First-principles data

compound, space group, system, functional, remark, heat of solution from its element [eV]
CuAu-type NiPt, -, W as a dilute alloying solute, DFT (r2SCAN), it replaces Ni; with a chemical potential of -0.16 eV for the replaced atom, -0.85
Cu2GeS3, Imm2, dilute P solute, DFT (r2SCAN), it replaces S; with a chemical potential of -0.6 eV for the replaced atom, -0.24
TiTaN2, No. 123, P as a dilute alloying solute, DFT (r2SCAN), it replaces N; with a chemical potential of -2.33 eV for the replaced atom, 1.26
C40 TaGe2, -, P as a dilute alloying solute, DFT (r2SCAN), it replaces Ge; with a chemical potential of 0.0 eV for the replaced atom, -0.26
KSbO3-type La3Ir3O11, -, Ag as a dilute alloying solute, DFT (r2SCAN), it replaces La; with a chemical potential of -7.81 eV for the replaced atom, 1.64
Co3NiSi8, No. 221, Ga as a dilute alloying solute, DFT (r2SCAN), it replaces Si; with a chemical potential of -0.3 eV for the replaced atom, 0.33
TbAgPb, No. 186, S as a dilute alloying solute, DFT (r2SCAN), it replaces Pb; with a chemical potential of -0.69 eV for the replaced atom, -0.89
delta-WN, P-6m2, dilute Ta solute on W's site, DFT (r2SCAN), with a chemical potential of 0.0 eV for the replaced atom, -2.39
Zr5Sb3S, No. 193, Sn as a dilute alloying solute, DFT (r2SCAN), it replaces Sb; with a chemical potential of -0.97 eV for the replaced atom, -0.76
CaRu2Ge2, No. 139, Si as a dilute alloying solute, DFT (r2SCAN), it replaces Ge; with a chemical potential of -1.0 eV for the replaced atom, -1.59
TiRu3O8, No. 71, Si as a dilute alloying solute, DFT (r2SCAN), it replaces Ti; with a chemical potential of -7.78 eV for the replaced atom, -6.03
Ta3GaC2, No. 194, Nb as a dilute alloying solute, DFT (r2SCAN), it replaces Ta; with a chemical potential of -0.95 eV for the replaced atom, -1.06